Computed values

crystal & symmetry & system & functional & remark & result \\
\hline
Cu$_{3}$NbTe$_{3}$S & R3m, No. 160 & electrons & r2SCAN + spin-orbit coupling & The undoped crystal's own electrons and holes change the coefficient by 10 μV/K or more up to 10¹⁸ per cm³ at 900 K, and the second set's often at heavier doping and lower temperature too. Those values hang on the gap, and on giving electrons and holes the same relaxation time. r2SCAN usually makes a gap too narrow. HSE06 gives these bands a gap of 1.39 eV & Seebeck coefficient α for a doping density of 1e+18/cm³ at 300 K -605 μV K⁻¹; Seebeck coefficient α for a doping density of 1e+19/cm³ at 300 K -407 μV K⁻¹; Seebeck coefficient α for a doping density of 1e+20/cm³ at 300 K -216 μV K⁻¹; Seebeck coefficient α for a doping density of 1e+21/cm³ at 300 K -67 μV K⁻¹ \\
Ba2PrSbO6 & Fm-3m & holes & HSE06 hybrid DFT & - & Seebeck coefficient α for a doping density of 1e+18/cm³ at 300 K 757 μV K⁻¹; Seebeck coefficient α for a doping density of 1e+19/cm³ at 300 K 559 μV K⁻¹; Seebeck coefficient α for a doping density of 1e+20/cm³ at 300 K 361 μV K⁻¹; Seebeck coefficient α for a doping density of 1e+21/cm³ at 300 K 173 μV K⁻¹ \\
Ca$_{2}$Mg$_{2}$As$_{2}$O & I4/mmm, No. 139 & electrons & HSE06 + spin-orbit coupling & - & Seebeck coefficient α for a doping density of 1e+18/cm³ at 300 K -352 μV K⁻¹; Seebeck coefficient α for a doping density of 1e+19/cm³ at 300 K -167 μV K⁻¹; Seebeck coefficient α for a doping density of 1e+20/cm³ at 300 K -48 μV K⁻¹ \\
Ba$_{3}$AsN & C2/m, No. 12 & holes & HSE06 + spin-orbit coupling & - & Seebeck coefficient α for a doping density of 1e+18/cm³ at 300 K 359 μV K⁻¹; Seebeck coefficient α for a doping density of 1e+19/cm³ at 300 K 176 μV K⁻¹; Seebeck coefficient α for a doping density of 1e+20/cm³ at 300 K 61 μV K⁻¹; Seebeck coefficient α for a doping density of 1e+21/cm³ at 300 K 53 μV K⁻¹ \\
LiAuF4 & C2/c & electrons & HSE06 + spin-orbit coupling & - & Seebeck coefficient α for a doping density of 1e+18/cm³ at 300 K -749 μV K⁻¹; Seebeck coefficient α for a doping density of 1e+19/cm³ at 300 K -551 μV K⁻¹; Seebeck coefficient α for a doping density of 1e+20/cm³ at 300 K -359 μV K⁻¹; Seebeck coefficient α for a doping density of 1e+21/cm³ at 300 K -191 μV K⁻¹ \\
6H-SiC & P6$_{3}$mc, No. 186 & electrons & r2SCAN + spin-orbit coupling & - & Seebeck coefficient α for a doping density of 1e+18/cm³ at 300 K -555 μV K⁻¹; Seebeck coefficient α for a doping density of 1e+19/cm³ at 300 K -357 μV K⁻¹; Seebeck coefficient α for a doping density of 1e+20/cm³ at 300 K -166 μV K⁻¹; Seebeck coefficient α for a doping density of 1e+21/cm³ at 300 K -42 μV K⁻¹ \\
ordered AgSn$_{0.5}$Si$_{0.5}$Te$_{2}$ & Fmm2, No. 42 & electrons & HSE06 + spin-orbit coupling & - & Seebeck coefficient α for a doping density of 1e+18/cm³ at 300 K -303 μV K⁻¹; Seebeck coefficient α for a doping density of 1e+19/cm³ at 300 K -128 μV K⁻¹; Seebeck coefficient α for a doping density of 1e+20/cm³ at 300 K -41 μV K⁻¹ \\
AgInW$_{2}$O$_{8}$ & P2/c, No. 13 & holes & HSE06 + spin-orbit coupling & The holes are so heavy that they may hop rather than move in bands, which the calculation assumes & Seebeck coefficient α for a doping density of 1e+18/cm³ at 300 K 754 μV K⁻¹; Seebeck coefficient α for a doping density of 1e+19/cm³ at 300 K 555 μV K⁻¹; Seebeck coefficient α for a doping density of 1e+20/cm³ at 300 K 359 μV K⁻¹; Seebeck coefficient α for a doping density of 1e+21/cm³ at 300 K 173 μV K⁻¹ \\
CaMgIn$_{4}$S$_{8}$ & R3m, No. 160 & holes & HSE06 + spin-orbit coupling & - & Seebeck coefficient α for a doping density of 1e+18/cm³ at 300 K 577 μV K⁻¹; Seebeck coefficient α for a doping density of 1e+19/cm³ at 300 K 385 μV K⁻¹; Seebeck coefficient α for a doping density of 1e+20/cm³ at 300 K 229 μV K⁻¹; Seebeck coefficient α for a doping density of 1e+21/cm³ at 300 K 131 μV K⁻¹ \\
Ir-Bi compound IrBi₂ & P2₁/c, monoclinic & p-type carriers & r2SCAN + spin-orbit coupling & The undoped crystal's own electrons and holes change the coefficient by 10 μV/K or more up to 10²⁰ per cm³ at 300 K, up to 10²⁰ at 600 K and up to 10²¹ at 900 K, and the second set's often at heavier doping and lower temperature too. Those values, of which some even have their sign reversed, hang on the overlap, and on giving electrons and holes the same relaxation time. HSE06 gives these bands a gap of 0.07 eV & Seebeck coefficient α for a doping density of 1e+18/cm³ at 300 K 28 μV K⁻¹; Seebeck coefficient α for a doping density of 1e+19/cm³ at 300 K 51 μV K⁻¹; Seebeck coefficient α for a doping density of 1e+20/cm³ at 300 K 117 μV K⁻¹; Seebeck coefficient α for a doping density of 1e+21/cm³ at 300 K 61 μV K⁻¹ \\
Zr(H2PO4)(PO4)·2H2O & P21 & holes & HSE06 + spin-orbit coupling & The holes are so heavy that they may hop rather than move in bands, which the calculation assumes & Seebeck coefficient α for a doping density of 1e+18/cm³ at 300 K 726 μV K⁻¹; Seebeck coefficient α for a doping density of 1e+19/cm³ at 300 K 528 μV K⁻¹; Seebeck coefficient α for a doping density of 1e+20/cm³ at 300 K 331 μV K⁻¹; Seebeck coefficient α for a doping density of 1e+21/cm³ at 300 K 145 μV K⁻¹ \\
CsGa$_{3}$ & I-4m2, No. 119 & electrons & HSE06 + spin-orbit coupling & - & Seebeck coefficient α for a doping density of 1e+18/cm³ at 300 K -442 μV K⁻¹; Seebeck coefficient α for a doping density of 1e+19/cm³ at 300 K -250 μV K⁻¹; Seebeck coefficient α for a doping density of 1e+20/cm³ at 300 K -102 μV K⁻¹; Seebeck coefficient α for a doping density of 1e+21/cm³ at 300 K -30 μV K⁻¹ \\
In(NH3)(NH2)F2 & P21/c & electrons & r2SCAN + spin-orbit coupling & - & Seebeck coefficient α for a doping density of 1e+18/cm³ at 300 K -390 μV K⁻¹; Seebeck coefficient α for a doping density of 1e+19/cm³ at 300 K -200 μV K⁻¹; Seebeck coefficient α for a doping density of 1e+20/cm³ at 300 K -62 μV K⁻¹ \\
LiH2PO2 & C2/m & electrons & r2SCAN + spin-orbit coupling & - & Seebeck coefficient α for a doping density of 1e+18/cm³ at 300 K -587 μV K⁻¹; Seebeck coefficient α for a doping density of 1e+19/cm³ at 300 K -389 μV K⁻¹; Seebeck coefficient α for a doping density of 1e+20/cm³ at 300 K -200 μV K⁻¹; Seebeck coefficient α for a doping density of 1e+21/cm³ at 300 K -62 μV K⁻¹ \\
Rh$_{2}$MoO$_{6}$ & P4$_{2}$/mnm, No. 136 & electrons & HSE06 + spin-orbit coupling & - & Seebeck coefficient α for a doping density of 1e+18/cm³ at 300 K -462 μV K⁻¹; Seebeck coefficient α for a doping density of 1e+19/cm³ at 300 K -266 μV K⁻¹; Seebeck coefficient α for a doping density of 1e+20/cm³ at 300 K -97 μV K⁻¹; Seebeck coefficient α for a doping density of 1e+21/cm³ at 300 K -47 μV K⁻¹ \\
Ag6CrSiO8 & I41/amd & holes & r2SCAN + spin-orbit coupling & The undoped crystal's own electrons and holes change the coefficient by 10 μV/K or more up to 10²⁰ per cm³ at 300 K, up to 10²⁰ at 600 K and up to 10²¹ at 900 K, and the second set's often at heavier doping and lower temperature too. Those values, of which some even have their sign reversed, hang on the gap, and on giving electrons and holes the same relaxation time. r2SCAN can close a real gap. HSE06 gives these bands a gap of 0.68 eV & Seebeck coefficient α for a doping density of 1e+18/cm³ at 300 K -28 μV K⁻¹; Seebeck coefficient α for a doping density of 1e+19/cm³ at 300 K -21 μV K⁻¹; Seebeck coefficient α for a doping density of 1e+20/cm³ at 300 K 39 μV K⁻¹; Seebeck coefficient α for a doping density of 1e+21/cm³ at 300 K 40 μV K⁻¹ \\